First-principles data

Sc3Ag4Al2 (space group C2/m) by DFT-r2SCAN → E_hull 70 meV atom⁻¹, cohesive energy (E_coh) 3.72 eV per atom, DOS(E_F) 0.57 per eV per atom, Sommerfeld constant without mass enhancement 12.15 mJ/(mol K²), volumetric mass density 6.07 g/cm^3
HfCuAuZn (space group F-43m) by DFT-r2SCAN → E_hull 54 meV atom⁻¹, cohesive energy (E_coh) 4.11 eV per atom, DOS(E_F) 0.34 per eV per atom, Sommerfeld constant without mass enhancement 3.20 mJ/(mol K²), volumetric mass density 13.08 g/cm^3, spin-orbit-corrected formation energy per atom -0.345 eV per atom